Calculated properties

ordered GaAs0.25P0.75 (P-43m, #215); r2SCAN meta-GGA; specific heat capacity at room temperature: 0.398 J g⁻¹ K⁻¹